Simulation summary

| compound | symmetry | case | theory | remark | result |
|---|---|---|---|---|---|
| VHfCa$_{2}$O$_{6}$ | C2/m, monoclinic | - | r2SCAN+U | - | mean combined spin moment of each V atom and the polarization it induces 1 μ_B |
| InNi$_{4}$La$_{2}$Sb$_{3}$ | P$\bar{4}$m2, tetragonal | - | r2SCAN meta-GGA | - | interband ε$_{2}$ averaged over 800–2500 nm 22 |
| Sn$_{2}$Te$_{3}$ | R$\bar{3}$m, rhombohedral | - | HSE06+D3 | - | proportion of heat-carrying phonon scattering due to 4-phonon interactions at 300 K (Peierls-Boltzmann equation, HSE06 hybrid functional) 8.0 %; cutoff MFP giving half of the total lattice thermal conductivity at 300 K by the BTE with the HSE06 hybrid functional 13.3 nm |
| In$_{6}$Pd$_{4}$Sr | P$\bar{6}$m2, hexagonal | - | r2SCAN meta-GGA | - | mean atoms-in-molecules (AIM) charge on Sr 1.41 e; mean atoms-in-molecules (AIM) charge on Pd -0.84 e; mean atoms-in-molecules (AIM) charge on In 0.33 e |
| WRb$_{2}$F$_{6}$ | P$\bar{3}$m1, trigonal | - | r2SCAN+U | - | Rb 4p PDOS per atom integrated over occupied states 6.0; rubidium 4p band centre (filled states only, valence band top at zero) -10.03 eV; W 5d PDOS per atom integrated over occupied states 3.3; tungsten 5d band centre (filled states only, valence band top at zero) -4.08 eV; F 2p PDOS per atom integrated over occupied states 5.6; fluorine 2p band centre (filled states only, valence band top at zero) -4.91 eV |
| MoW$_{3}$Se$_{4}$S$_{4}$ | P3m1, trigonal | - | r2SCAN+rVV10 | - | C$_{11}$ 225 GPa; C$_{12}$ 50.7 GPa; C$_{13}$ 10.7 GPa; C$_{33}$ 49.3 GPa; C$_{44}$ 16.0 GPa; C$_{14}$ 0.0 GPa |
| Rb2MgZn2S4 | C2/m | - | SevenNet-0 (machine-learned potential) | - | formation energy from the elements -1.09 eV per atom |
| monoclinic HfO$_{2}$ | P2$_{1}$/c, monoclinic | S$_{O}$-Cu$_{i}$ associate | HSE06 hybrid DFT | a level of S_O–Cu_i may be missing | metastable transition level ε(+/0) measured from the VBM 4.97 eV; metastable transition level ε(+/0) measured down from the CBM 0.71 eV; metastable transition level ε(0/-) measured from the VBM 4.54 eV; metastable transition level ε(0/-) measured down from the CBM 1.14 eV |
| GaIn$_{3}$P$_{4}$O$_{16}$ | C2, monoclinic | - | HSE06 hybrid DFT | - | formation energy from the elements -1.85 eV per atom |
| Al$_{3}$Pd$_{4}$Hf(11$\bar{2}$0) surface | R$\bar{3}$m, rhombohedral | 6.6 Å film | DFT (PBEsol) | - | E$_{vac}$ − E$_{F}$ 4.49 eV |
| CdMoO6P | P21/c | - | r2SCAN+U | - | energy above hull (E$_{hull}$) 0.0 meV/atom; density 4.81 g cm⁻³ |
| Rh$_{2}$PaCa$_{2}$ | C2/c, monoclinic | - | r2SCAN meta-GGA | - | optical dielectric constant (real part, 633 nm) 0.93; imaginary permittivity ε″ at 633 nm 16 |
| SnMgO$_{2}$ | Aem2, orthorhombic | neutral Cu$_{i}$ center, 32-atom cell | EV93 | - | calculated maximum bandgap in the neighbourhood of the Fermi energy 0.808 eV; calculated gap between the highest occupied and lowest unoccupied levels 0.000 eV |
| dhcp La | P6$_{3}$/mmc, hexagonal | - | r2SCAN meta-GGA | - | mean atoms-in-molecules (AIM) charge on La 0.00 e |
| Al$_{2}$PtPd$_{3}$Y$_{2}$ | P3m1, trigonal | - | r2SCAN meta-GGA | - | mean atoms-in-molecules (AIM) charge on Y 1.78 e; mean atoms-in-molecules (AIM) charge on Pd -1.50 e; mean atoms-in-molecules (AIM) charge on Pt -2.23 e; mean atoms-in-molecules (AIM) charge on Al 1.58 e |
| PtPdK$_{4}$As$_{2}$ | C2/m, monoclinic | - | r2SCAN+rVV10 | - | d$_{NN}$(Pt–As) 2.40 Å; d$_{NN}$(Pd–As) 2.45 Å; d$_{NN}$(K–As) 3.31 Å |
| Cs2GeP2 | Ibam | Sb substituting for Ge, 1 in 6 | DFT-LDA | doubtful: the moment doesn't fit the electron count, so bands are partly filled on this k-mesh | total magnetic moment per cell 0.774 μ_B; largest atomic spin magnetic moment 0.148 μ_B |
| Ru$_{2}$VNb$_{3}$ | Cmmm, orthorhombic | - | r2SCAN meta-GGA | - | average Bader volume per Nb atom 14.6 Å3; average Bader volume per V atom 12.2 Å3; average Bader volume per Ru atom 19.0 Å3 |
| WSr$_{2}$N$_{3}$ | P$\bar{1}$, triclinic | electrons | HSE06 + SOC | - | S (600 K, doping 1e+18 cm⁻³) -607 μV K⁻¹; S (600 K, doping 1e+19 cm⁻³) -409 μV K⁻¹; S (600 K, doping 1e+20 cm⁻³) -219 μV K⁻¹; S (600 K, doping 1e+21 cm⁻³) -69 μV K⁻¹ |
| FeInB$_{2}$O$_{6}$ | R$\bar{3}$, rhombohedral | +1% uniaxial strain along [11-20] | HSE06 hybrid DFT | not the ground state | total magnetic moment per atom 0.50 μB/atom |
| Mo$_{4}$W$_{2}$Nb(110) surface | Fmmm, orthorhombic | 3.9 Å film | HSE06 hybrid DFT | - | calculated bandgap energy 0.00 eV |
| Ga$_{6}$ZrSc$_{2}$ | P6/mmm, hexagonal | - | r2SCAN meta-GGA | - | optical dielectric constant (real part, 633 nm) 5.4; imaginary permittivity ε″ at 633 nm 20 |
| Ga$_{3}$Pd$_{2}$Ca | P6/mmm, hexagonal | - | r2SCAN meta-GGA | - | ρλ figure of merit for c-axis transport 10.98 10⁻¹⁶ Ω m² |
| MnBaO$_{2}$ | I$\bar{4}$2d, tetragonal | - | r2SCAN meta-GGA | - | maximal altermagnetic spin-splitting energy 0.05 eV; mean altermagnetic band splitting 0.009 eV; energy of the lowest non-altermagnetic order relative to the lowest altermagnetic order 18.3 meV per magnetic atom |
| CdV$_{2}$O$_{10}$P$_{2}$ | Fdd2, orthorhombic | - | r2SCAN+U | - | effective mass of electrons 2.80 mₑ |
| Ba$_{2}$NaO$_{6}$At | Fm$\bar{3}$m, cubic | - | mTASK | - | effective mass of electrons 0.67 mₑ |
| trirutile VTa$_{2}$O$_{6}$ | - | - | PBEsol+DMFT | not the ground state | largest persistent d-electron local moment in the paramagnet 2.895 μ_B; largest unscreened (instantaneous) d-shell local moment 2.996 μ_B |
| glassy C:H (50 at.% H, mass density 1.738 g cm⁻³) | - | - | r2SCAN+rVV10 | a learned potential made the glass | constant-volume specific heat (harmonic approximation, 100 K) 0.268 J/g·K; constant-volume specific heat (harmonic approximation, 150 K) 0.471 J/g·K; constant-volume specific heat (harmonic approximation, 200 K) 0.674 J/g·K; constant-volume specific heat (harmonic approximation, 250 K) 0.881 J/g·K; constant-volume specific heat (harmonic approximation, 300 K) 1.09 J/g·K; constant-volume specific heat (harmonic approximation, 400 K) 1.50 J/g·K |
| GeB$_{31}$CN$_{31}$ | R3m, rhombohedral | - | r2SCAN meta-GGA | - | density 3.66 g cm⁻³; signed distance to the hull of all other phases (positive above) 140 meV/atom; cohesive energy 6.69 eV per atom |
| Pt$_{2}$Rh$_{2}$Co$_{3}$ | C2/m, monoclinic | - | r2SCAN meta-GGA | - | logarithmic derivative of the magnetic moment with respect to volume 0.83; bulk modulus 224 GPa |
| PdNi$_{2}$Sc | P4/mmm, tetragonal | - | r2SCAN meta-GGA | - | reflectivity at 450 nm 60 %; reflectivity at 550 nm 60 %; reflectivity at 633 nm 61 %; reflectivity at 650 nm 61 % |
| C$_{12}$H$_{14}$CoN$_{4}$O$_{5}$Se$_{2}$ | P$\bar{1}$, triclinic | - | r2SCAN+rVV10 | - | B$_{0}$ 20 GPa |